Task: estimate the RPBE result for PtCu3 (space group Pmmm).
Answer: unit cell volume (Z = 1) 53.66 Å³

Task: estimate the PBEsol result for Ir$_{3}$ZnGa$_{2}$ (space group P4/mmm).
Answer: unit cell volume 81.48 Å³ and number of atoms in the cell 6

Task: estimate the r²SCAN+D3(BJ) result for TiPt2Se3Te3 (space group P31m).
Answer: unit cell volume (9 atoms) 223.0 Å³ and volume per atom 24.77 Å³

Q: What does PBEsol give for argyrodite-type Li$_{6}$PSe$_{5}$Cl?
A: The unit cell volume (52 atoms) is 1220 Å³.

Task: estimate the r²SCAN+U result for Sr3Fe2O6 (space group R-3c).
Answer: unit cell volume (hexagonal axes, Z = 6) 882.4 Å³ and volume per atom 13.37 Å³

Q: What does PET-OMat-S (machine-learned potential) give for Pt5Ga (space group P-1)?
A: The unit cell volume (Z = 1) is 92.69 Å³ and the volume per atom is 15.45 Å³.

Q: What does SevenNet-0 (machine-learned potential) give for MgZn$_{3}$O$_{2}$S$_{2}$ (space group Pmm2)?
A: The unit cell volume is 111.7 Å³ and the number of formula units Z is 1.

Q: What does PBEsol give for ZnPt (space group P213)?
A: The unit cell volume (Z = 4) is 115.0 Å³.

Q: What does LDA give for L12 Fe$_{3}$Au?
A: The unit cell volume is 49.05 Å³, the number of atoms in the cell is 4 and the volume per atom is 12.26 Å³.

Q: What does PBEsol give for BaAgAs (space group P6$_{3}$/mmc)?
A: The unit cell volume (Z = 2) is 161.5 Å³.

Q: What does HSE06 give for ZrTa$_{2}$WC$_{4}$ (space group C2/m)?
A: The unit cell volume is 178.8 Å³ and the number of atoms in the cell is 16.

Q: What does LDA+U give for CrAlO$_{2}$Cl$_{2}$ (space group Pmm2)?
A: The unit cell volume is 87.92 Å³ and the number of formula units Z is 1.

Q: What does SevenNet-0 (machine-learned potential) give for PuF3 (space group P63/m)?
A: The unit cell volume is 130.3 Å³ and the number of atoms in the cell is 8.

Task: estimate the rigid-ion Morse (force field) result for Mg3ScAlSiO8 (space group Cm).
Answer: unit cell volume 296.6 Å³ and number of atoms in the cell 28

Q: What does r2SCAN give for anatase TiO$_{2}$?
A: The unit cell volume (12 atoms) is 137.6 Å³ and the volume per atom is 11.47 Å³.

Q: What does RPBE give for Ta$_{2}$S$_{5}$ (space group C2/m)?
A: The unit cell volume (14 atoms) is 448.5 Å³ and the volume per atom is 32.04 Å³.